{"formula": "La4O4S3", "sg": "Amm2, no. 38", "xc": "r²SCAN", "dominant Raman mode frequency [cm^-1]": 408, "area % of the strongest Raman peak": 80, "scattering efficiency of the most intense Raman band [×10⁻⁹ per cm per sr]": 8600, "sum of the scattering efficiencies of all Raman lines [×10⁻⁹ per cm per sr]": 11000, "average electronic permittivity εel": 5.35}
{"formula": "BaAu2SnSe4", "sg": "I222, no. 23", "xc": "r²SCAN+rVV10 and r²SCAN", "dominant Raman mode frequency [cm^-1]": 179, "area % of the strongest Raman peak": 44, "scattering efficiency of the most intense Raman band [×10⁻⁹ per cm per sr]": 11000, "sum of the scattering efficiencies of all Raman lines [×10⁻⁹ per cm per sr]": 24000, "average electronic permittivity εel": 7.44}
{"formula": "potassium hexabromostannate", "sg": "P4/mnc, no. 128", "xc": "r²SCAN+rVV10 and r²SCAN", "dominant Raman mode frequency [cm^-1]": 186, "area % of the strongest Raman peak": 67, "scattering efficiency of the most intense Raman band [×10⁻⁹ per cm per sr]": 1800, "sum of the scattering efficiencies of all Raman lines [×10⁻⁹ per cm per sr]": 2600, "average electronic permittivity εel": 3.42}